Simulation summary

AuIn3Sb4 [I-42m] by PBEsol → lowest q = 0 optical phonon frequency ν_opt (minus sign if imaginary) 34.63 cm-1
In2Co2Sr [I4/mmm] by SevenNet-0 (machine-learned potential) → lowest q = 0 optical phonon frequency ν_opt (minus sign if imaginary) -84.06 cm-1
Bi4SeTe5 [R-3m], +1.6% uniaxial strain along [1-100] by rVV10 → lowest q = 0 optical phonon frequency ν_opt (minus sign if imaginary) 17.57 cm-1
β-gallium monosulfide [P63/mmc] by LDA → lowest q = 0 optical phonon frequency ν_opt (minus sign if imaginary) 27.85 cm-1
ZrHf5O6 [P-6] by r2SCAN → lowest q = 0 optical phonon frequency ν_opt (minus sign if imaginary) 129.9 cm-1
Bi4S3OCl4 [P3m1] by rVV10 → lowest q = 0 optical phonon frequency ν_opt (minus sign if imaginary) 40.87 cm-1
iron monoboride (FeB) [Cmcm], [100]–[001] shear strain: +6.75% by PBEsol → lowest q = 0 optical phonon frequency ν_opt (minus sign if imaginary) 218.2 cm-1
Ir4N [Pm-3m], constrained to the Co4N lattice by SevenNet-l3i5 (machine-learned potential) → lowest q = 0 optical phonon frequency ν_opt (minus sign if imaginary) -86.37 cm-1
Zn2AgAu2Ca [P-3m1], -1% biaxial strain parallel to (0001) by MACE-MPA-0 (machine-learned potential) → lowest q = 0 optical phonon frequency ν_opt (minus sign if imaginary) 51.60 cm-1
Al2Ga2InAs5 [I-4m2], uniaxial strain ε = -1.5% along [110] by PBEsol → lowest q = 0 optical phonon frequency ν_opt (minus sign if imaginary) 48.37 cm-1
AuCuF6 [R-3], +1.5% shear strain between [0001] and [11-20] by LDA (remark: doubtful: it relaxed to a cell whose proportions differ from the given one's by over 8%) → lowest q = 0 optical phonon frequency ν_opt (minus sign if imaginary) 118.4 cm-1
HfZn2O4 [C2/m] by r2SCAN → lowest q = 0 optical phonon frequency ν_opt (minus sign if imaginary) 83.76 cm-1
Ga2CaS3Se [P1] by SevenNet-l3i5 (machine-learned potential) → lowest q = 0 optical phonon frequency ν_opt (minus sign if imaginary) 78.72 cm-1
Mg4K2Cs2SbAs3 [I4mm], +1.5% (001) biaxial strain, out-of-plane dimension fixed by r2SCAN → lowest q = 0 optical phonon frequency ν_opt (minus sign if imaginary) 48.23 cm-1
YIn3Sb2Se6 [Cm] by LDA → lowest q = 0 optical phonon frequency ν_opt (minus sign if imaginary) 46.67 cm-1
CuC4N3 [Ima2] by HSE06+D3 → lowest q = 0 optical phonon frequency ν_opt (minus sign if imaginary) 55.59 cm-1
15R-SiC [R3m], +1.6% uniaxial strain along [11-20] by SevenNet-l3i5 (machine-learned potential) → lowest q = 0 optical phonon frequency ν_opt (minus sign if imaginary) 140.5 cm-1
Ga5N2P2Sb [I-4m2] by PET-OMat-S (machine-learned potential) → lowest q = 0 optical phonon frequency ν_opt (minus sign if imaginary) 53.29 cm-1
SnCuPd2 [Fm-3m], constrained to the Ni2CuSn lattice by SevenNet-0 (machine-learned potential) → lowest q = 0 optical phonon frequency ν_opt (minus sign if imaginary) 168.4 cm-1
V2CSn MAX phase by SevenNet-0 (machine-learned potential) → lowest q = 0 optical phonon frequency ν_opt (minus sign if imaginary) 57.80 cm-1
MnCoHfSi2 [I-4m2] by LDA → lowest q = 0 optical phonon frequency ν_opt (minus sign if imaginary) 120.8 cm-1
Rb3SeO4H [P-43m], constrained to the Cs3SeO4H lattice by r²SCAN+D4 → lowest q = 0 optical phonon frequency ν_opt (minus sign if imaginary) 43.95 cm-1, mean high-frequency relative permittivity 2.275, long-wavelength refractive index n_∞ averaged over polarisation directions 1.508, birefringence (n_e − n_o) 0.000
TiBaAs2 [P63/mmc], +1.2% biaxial strain parallel to (0001) by HSE06 → lowest q = 0 optical phonon frequency ν_opt (minus sign if imaginary) 66.03 cm-1
HgNiRhCd [F-43m] by HISS → lowest q = 0 optical phonon frequency ν_opt (minus sign if imaginary) 140.1 cm-1
TiHfSi [I4/mmm] by HSE06 → lowest q = 0 optical phonon frequency ν_opt (minus sign if imaginary) 107.8 cm-1
PtTiNb2S8 [P3m1], -1.2% biaxial strain in the (0001) plane by r²SCAN+D3(BJ) → lowest q = 0 optical phonon frequency ν_opt (minus sign if imaginary) 21.61 cm-1
marcasite ferrous disulfide [Pnnm], +1.5% biaxial strain parallel to (001) by PBEsol → lowest q = 0 optical phonon frequency ν_opt (minus sign if imaginary) 205.3 cm-1, direction-averaged lattice contribution to the thermal conductivity at 300 K 56.47 W/m-K, average κ_L at 300 K (isotopically pure) 61.05 W/m-K [observed: unstrained FeS2 (pyrite, Pa-3): thermal conductivity = 38.9 W/(m K) (single crystal, 295 K)]
Y3O4Br [P4/mmm] by PBEsol → lowest q = 0 optical phonon frequency ν_opt (minus sign if imaginary) -40.57 cm-1, mean high-frequency relative permittivity 4.425, long-wavelength refractive index n_∞ averaged over polarisation directions 2.103, birefringence (n_e − n_o) -0.199
Ga4NP2As [R3m] by r2SCAN → lowest q = 0 optical phonon frequency ν_opt (minus sign if imaginary) 60.08 cm-1
Cu2Al7 [P-31m] by PET-OMat-S (machine-learned potential) → lowest q = 0 optical phonon frequency ν_opt (minus sign if imaginary) 106.5 cm-1
Co4Cu3Ge2 [P-3m1] by r2SCAN → lowest q = 0 optical phonon frequency ν_opt (minus sign if imaginary) 94.61 cm-1
RhNb3 [Pm-3n], uniaxial strain ε = -0.5% along [110] by PET-OMat-S (machine-learned potential) → lowest q = 0 optical phonon frequency ν_opt (minus sign if imaginary) 116.9 cm-1